crystal & space group & theory & formation energy [eV per atom] \\
\hline
Cu₂MgSiTe₄ & I4̄2m, No. 121 & r2SCAN & -0.34 \\